Simulation summary

orthorhombic NbScO₄ (#30), Nbᵢ center by DD-RSH-CAM (remark: further charges may be stable) => transition level above valence band (+1/0) 4.61 eV, transition level below conduction band (+1/0) 1.30 eV, transition level above valence band (0/-1) 5.26 eV, transition level below conduction band (0/-1) 0.65 eV
Be2TeSe (I-42d), Te vacancy by HSE06 hybrid DFT => transition level above valence band (+2/+1) 1.57 eV, transition level below conduction band (+2/+1) 1.38 eV, transition level above valence band (+1/0) 1.72 eV, transition level below conduction band (+1/0) 1.23 eV, transition level above valence band (0/-2) 2.44 eV, transition level below conduction band (0/-2) 0.51 eV
orthorhombic MgCu₂SiS₄ (#31), V_Si center by r²SCAN with HSE06 band edges => transition level above valence band (+2/+1) 0.49 eV, transition level below conduction band (+2/+1) 2.58 eV, transition level above valence band (-2/-3) 1.98 eV, transition level below conduction band (-2/-3) 1.08 eV, transition level above valence band (-3/-4) 2.74 eV, transition level below conduction band (-3/-4) 0.33 eV
AlN, Ti_Al–O_N by r2SCAN meta-GGA => transition level above valence band (+2/+1) 2.19 eV, transition level above valence band (+1/0) 3.51 eV, transition level above valence band (0/-1) 4.61 eV
monoclinic HfAs₂O₇ (#14), Al_Hf center by DD-RSH-CAM (remark: further charges may be stable) => transition level above valence band (0/-1) 2.81 eV, transition level below conduction band (0/-1) 6.06 eV
orthorhombic MoMg₃N₄ (#31), Moᵢ center by r²SCAN with HSE06 band edges (remark: further charges may be stable) => transition level above valence band (+3/+2) 1.37 eV, transition level below conduction band (+3/+2) 2.89 eV
α-Si3N4 (P31c), N on Si's site, site 6c at 0.08 0.51 0 by r²SCAN with HSE06 band edges (remark: further charges may be stable) => transition level above valence band (+1/0) 1.22 eV, transition level below conduction band (+1/0) 4.92 eV, transition level above valence band (0/-1) 3.17 eV, transition level below conduction band (0/-1) 2.97 eV, transition level above valence band (-1/-2) 3.56 eV, transition level below conduction band (-1/-2) 2.57 eV
ZrO2 (Pca21), Al on Zr's site by HSE06 hybrid DFT => transition level above valence band (+1/-1) 1.37 eV, transition level below conduction band (+1/-1) 4.14 eV
monoclinic HfSe₃ (#11), N_Se center, site 2e at 0.61 0.25 0.83 by r²SCAN+rVV10 with HSE06 band edges => transition level above valence band (0/-1) 0.38 eV, transition level below conduction band (0/-1) 0.56 eV
brannerite-type V₂CdO₆, Cl_O center, site 4i at 0.33 0 0.87 by HSE06 hybrid DFT (remark: further charges may be stable) => transition level above valence band (+1/0) 2.15 eV, transition level below conduction band (+1/0) 1.54 eV
monoclinic Ba₂GeO₄ (#14), La_Ba center, site 4e at 0.04 -0.0 0.3 by HSE06 hybrid DFT => transition level above valence band (+1/-1) 4.41 eV, transition level below conduction band (+1/-1) 1.42 eV
Aurivillius-phase Nb₂Bi₂SrO₉ (#36), Li_Sr center by HSE06 hybrid DFT => transition level above valence band (+1/-1) 0.85 eV, transition level below conduction band (+1/-1) 2.79 eV